First-principles data

With r2SCAN, we obtain for orthorhombic BaAuZn$_{2}$Ga (space group Imm2, No. 44) a states at Fermi level with spin-orbit coupling of 0.43 per eV per atom.
With r2SCAN with HSE06 band edges, we obtain for Sc vacancy in ScTiSbO6 (space group P-31c) (remark: further charges may be stable) a unpaired electrons (charge +2) of 1, a unpaired electrons (charge +1) of 2 and a unpaired electrons (charge -3) of 0.00.
Calculations on monoclinic Fr$_{2}$N$_{2}$Br (space group C2/m, No. 12) with r2SCAN+rVV10 yield a calculated band gap with spin-orbit coupling of 0.00 eV.
With HSE06, we obtain for HgPuO4 (space group P21/c) a calculated least direct gap of 2.41 eV.
With r2SCAN, we obtain for Sb substituting for Sn (site 1 of 2) in Ge3Sn2SiN8 (space group Pm) (1 in 4) a lattice constant a of 8.067 Å, a lattice constant b of 3.159 Å, a lattice constant c of 8.018 Å, a mean distance from the doped site to its 4 nearest neighbours of 2.059 Å and a change in volume per atom of -0.917 %.
Calculations on positive charge carriers (holes) in monoclinic Zr$_{2}$TiPd$_{4}$As$_{4}$ (space group Pm, No. 6) with r2SCAN + spin-orbit coupling (remark: The undoped crystal's own electrons and holes change the coefficient by 10 μV/K or more up to 10²⁰ per cm³ at 300 K, up to 10²¹ at 600 K and up to 10²¹ at 900 K, and the second set's often at heavier doping and lower temperature too. Those values, of which some even have their sign reversed, hang on the overlap, and on giving electrons and holes the same relaxation time. r2SCAN can close a real gap. HSE06 gives these bands no gap) yield a Seebeck coefficient at 300 K (doping 1e+18 per cm³) of -3 μV/K, a Seebeck coefficient at 300 K (doping 1e+19 per cm³) of -2 μV/K, a Seebeck coefficient at 300 K (doping 1e+20 per cm³) of 1 μV/K and a Seebeck coefficient at 300 K (doping 1e+21 per cm³) of 24 μV/K.
Calculations on substitutional C on the O site ($\mathrm{C_{O}}$) in monoclinic V$_{2}$O$_{5}$ (space group Cc, No. 9) (site 4a at 0.39 0.24 0.61) with r2SCAN with HSE06 band edges (remark: further charges may be stable) yield an emission width at 300 K (hole capture at charge +3) of 0.73 eV.
Calculations on tetragonal Hf$_{2}$ZrZn (space group P4mm, No. 99) with r2SCAN yield a shear modulus of 51.6 GPa, a Young's modulus of 134 GPa, a Poisson ratio of 0.30, a density of 10.4 g/cm³, a hydrostatic bulk modulus of 109 GPa and a universal anisotropy index of 1.7.
With r2SCAN, we obtain for orthorhombic EuSi$_{6}$ (001) (space group Cmcm, No. 63) (terminated by Si over Si and Si) a work function of 4.8 eV.
Calculations on monoclinic Ba$_{4}$Tl$_{3}$InAs$_{4}$ (space group Cm, No. 8) with r2SCAN (remark: doubtful) yield an electron effective mass of 0.72 m_e.
Calculations on rhombohedral Ca$_{2}$SbAt (space group R$\bar{3}$m, No. 166) with r2SCAN+rVV10 yield a field gradient Vzz (Ca) of 1.61 ×10²¹ V/m², a field gradient's asymmetry (Ca) of 0.00, a quadrupole coupling size (Ca) of 1.58 MHz, a highest NQR line (Ca) of 0.339 MHz, a field gradient Vzz (Sb) of 4.49 ×10²¹ V/m² and a field gradient's asymmetry (Sb) of 0.00.
With HSE06, we obtain for SrThF6 (space group Fm-3m) a lowest optical phonon at the zone centre (negative if imaginary) of 34.37 cm⁻¹.
With r2SCAN, we obtain for Sr2Pt12Ge7 (space group P-6) a states at the Fermi level of 0.37 per eV per atom.
Calculations on orthorhombic Y$_{2}$MgNi$_{2}$ (space group Immm, No. 71) with r2SCAN yield a resistivity times mean free path along worst axis of 20.2 ×10⁻¹⁶ Ω m².
With r2SCAN+rVV10, we obtain for cubic Cs2PtCl6(100) deposited on cubic Bi4Ge3O12(100) a work of separation of 0.277 J/m², a shortest distance across of 2.77 Å and an interface dipole of -1.30 eV.
With r2SCAN+rVV10, we obtain for melt-quenched amorphous Al-Zr-Ta-O (cation ratio Al:Zr:Ta = 52:31:17) (remark: a learned potential made the glass) a density of 5.071 g/cm³, a Young's modulus of 134 GPa, a mean coordination of the cations of 5.41, a mean bond length of 1.964 Å and a formation energy of -3.32 eV/atom.
Calculations on monoclinic Ca$_{2}$YPtO$_{6}$ (space group P2$_{1}$/c, No. 14) with r2SCAN yield a mean Bader charge (Ca) of 1.60 e, a mean Bader charge (Y) of 2.19 e, a mean Bader charge (Pt) of 1.83 e and a mean Bader charge (O) of -1.20 e.
With r2SCAN, we obtain for monoclinic Sr$_{2}$AmTaO$_{6}$ (space group P2$_{1}$/c, No. 14) an energy above hull of 4 meV/atom, a cohesive energy of 6.35 eV/atom, a density of 7.89 g/cm³ and a formation energy with spin-orbit coupling of -3.272 eV/atom.
Calculations on orthorhombic ZrTiIr (space group Pnma, No. 62) with r2SCAN yield a mean Bader basin volume (Zr) of 14.8 Å³, a mean Bader basin volume (Ti) of 10.5 Å³ and a mean Bader basin volume (Ir) of 29.8 Å³.
With r2SCAN, we obtain for orthorhombic Rh$_{6}$Zn$_{5}$Sb (space group Immm, No. 71) a resistivity times mean free path along worst axis of 15.2 ×10⁻¹⁶ Ω m².
With r2SCAN+U, we obtain for monoclinic TiVO$_{4}$ (space group Cm, No. 8) an effective density of valence states at 300 K of 2.8e+20 per cm³, a distance to the next valence band of its spin of 1.47 eV and a distance to the valence top of the other spin of 1.56 eV.
Calculations on hexagonal Lu$_{3}$(SeO$_{3}$)$_{4}$F (space group P6$_{3}$, No. 173) (at 300 K) with r2SCAN yield a median free path (heat carriers) of 18 nm, a median speed (heat carriers) of 1.9 km/s and a median lifetime (heat carriers) of 9.0 ps.
Calculations on melt-quenched amorphous Si-Ba-O (cation ratio Si:Ba = 71:29) with r2SCAN+rVV10 (remark: a learned potential made the glass) yield a Cahill-Pohl minimum thermal conductivity at 300 K of 0.78 W/(m K), a Cahill-Pohl minimum thermal conductivity at high temperature of 0.85 W/(m K), a longitudinal speed of sound of 4.51 km/s and a transverse speed of sound of 2.47 km/s.
Calculations on tetragonal Ca$_{2}$Rh$_{5}$GaB$_{2}$ (space group P4/mbm, No. 127) with r2SCAN yield a plasma frequency of 3.65 eV, a rms Fermi velocity of 4.97 ×10⁵ m/s, a resistivity times mean free path of 19.6 ×10⁻¹⁶ Ω m², a lowest plasma frequency of 3.35 eV, a highest plasma frequency of 4.18 eV and a resistivity times mean free path along best axis of 14.8 ×10⁻¹⁶ Ω m².